Nb3Ru3Pd2 (space group Pmmm)
functional: r2SCAN
real dielectric function ε_1(633 nm): -0.42
ε_2 at 633 nm: 38

Mg2AuGe (space group P4/mmm)
functional: r2SCAN
real dielectric function ε_1(633 nm): -23
ε_2 at 633 nm: 9.3

ScMn3Rh4 (space group Im-3m)
functional: r2SCAN
real dielectric function ε_1(633 nm): -3.7
ε_2 at 633 nm: 18

CaAuZn11 (space group C2/m)
functional: r2SCAN
real dielectric function ε_1(633 nm): -16
ε_2 at 633 nm: 25